DFT results

* C14H22CuN4 [P-1, no. 2]: PBEsol+SOC (remark: another spin order may be lower) total magnetic moment per formula unit 1.00 μB
* A15 Nb3Sn [Pm-3n]: DFT-r2SCAN (remark: the magnetic order is undecided) total magnetic moment per formula unit 0.5 μB
* GaFeMn4 [Immm, no. 71]: r2SCAN+rVV10 total magnetic moment per formula unit 4.68 μB
* CrSBr [Pmmn, no. 59]: rVV10 total magnetic moment per formula unit 3.0 μB
* BaCN2 [C2/m]: r2SCAN+rVV10 total magnetic moment per formula unit 0.00 μB
* Zr3HfO8 [P1, no. 1]: DFT-r2SCAN total magnetic moment per formula unit 0.00 μB
* Au2Ti [I4/mmm, no. 139]: DFT (LDA) total magnetic moment per formula unit 0.00 μB
* SnRhZrLi [F-43m, no. 216]: DFT-r2SCAN total magnetic moment per formula unit 0.00 μB
* BiTb2O2 [I4/mmm, no. 139]: r2SCAN+SOC (remark: another spin order may be lower) total magnetic moment per formula unit 11.85 μB
* NpUO5 [C2/c, no. 15]: r2SCAN+U total magnetic moment per formula unit 0.00 μB
* Cr2TiTe5S [Cm, no. 8]: DFT-HSE06 (remark: another spin order may be lower) total magnetic moment per formula unit 5.44 μB
* Bi2SnPd6 [I4mm, no. 107]: r2SCAN+rVV10 total magnetic moment per formula unit 0.00 μB
* α-SnO [P4/nmm]: r2SCAN+rVV10 total magnetic moment per formula unit 0.00 μB
* VMo3Ru4 [P-6m2]: DFT-HSE06 (remark: another spin order may be lower) total magnetic moment per formula unit 1.51 μB
* SnGaO2 [R-3m, no. 166]: DFT-r2SCAN total magnetic moment per formula unit 0.00 μB
* CuSeO4 [P2_1/m, no. 11]: DFT-r2SCAN total magnetic moment per formula unit 0.00 μB
* Tc2LiRb2O8 [C2, no. 5]: DFT-r2SCAN total magnetic moment per formula unit 0.00 μB
* Al4Ni15Fe [P4/mmm, no. 123]: DFT-r2SCAN total magnetic moment per formula unit 8.94 μB
* TiIn2 [P4/mmm]: DFT-r2SCAN total magnetic moment per formula unit 0.82 μB
* EuNiIr [Cmcm]: DFT-r2SCAN total magnetic moment per formula unit 6.29 μB
* PaPbF7 [P2_1/m, no. 11]: DFT-r2SCAN total magnetic moment per formula unit 0.00 μB
* FeLiNaCl4 [Imma, no. 74]: r2SCAN+U total magnetic moment per formula unit 0.00 μB
* Bi3Cd2Sr2 [C2/m, no. 12]: r2SCAN+rVV10 total magnetic moment per formula unit 0.00 μB
* CaYSi2 [Pmn21]: DFT-r2SCAN total magnetic moment per formula unit 0.00 μB